Calculated properties

NiIr$_{2}$Ga$_{3}$ (No. 123) by DFT (r2SCAN) -> states at the Fermi level per eV per atom of its element (Ni 3d) 0.55, states at the Fermi level per eV per atom of its element (Ir 5d) 0.28, states at the Fermi level per eV per atom of its element (Ga 4s) 0.061, states at the Fermi level per eV per atom of its element (Ga 4p) 0.13